First-principles data

derived from AMSET without the carriers' screening of phonons (r2SCAN's bands fitted to HSE06's, with spin-orbit coupling), and from the phonons' Boltzmann equation (r2SCAN) run on wurtz-stannite Li2CdSnS4 finished: figure of merit zT at 600 K and optimal electron doping, with κ_l scaled from its 300 K value = 0.058